Computed values

DFT (PBEsol) run on B3 BeTe finished: cell volume = 176.5 Å³, number of atoms in the cell = 8
HSE06+D3 run on TiMo2O7F2 (C2/c) finished: unit-cell volume (Z = 4) = 615.4 Å³
r2SCAN meta-GGA run on Al4RhF15 (R32) finished: conventional cell volume (hexagonal axes, Z = 6) = 1302 Å³, volume per atom = 10.85 Å³
HISS run on SrLiAuGeS2Se2 (P1) finished: cell volume V = 191.3 Å³, number of formula units Z = 1